DFT results

cerium ruthenium osmium boride (CeRu2OsB2) (No. 65)
functional: r2SCAN+rVV10
net magnetic moment: 0.00 μB/formula unit

nickel hydride (NiH) (No. 194)
functional: DFT (r2SCAN)
net magnetic moment: 0.00 μB/formula unit

Cs2CdGeI6 (Fm-3m)
functional: DFT (r2SCAN)
net magnetic moment: 0.00 μB/formula unit

strontium osmium oxide (Sr3OsO6) (No. 14)
functional: DFT (r2SCAN)
net magnetic moment: 0.00 μB/formula unit

calcium nickel chromium oxide (CaNi2Cr2O8) (No. 1)
functional: PBE+U
remark: another spin order may be lower
net magnetic moment: 6.01 μB/formula unit

palladium silver germanide (Pd3AgGe) (No. 38)
functional: DFT (r2SCAN)
net magnetic moment: 0.00 μB/formula unit

cadmium plutonium oxide (CdPuO4) (No. 12)
functional: DFT (r2SCAN)
remark: the magnetic order is undecided
net magnetic moment: 2.00 μB/formula unit

Li2W4O8I3Br7 (No. 2)
functional: r2SCAN+rVV10
net magnetic moment: 0.00 μB/formula unit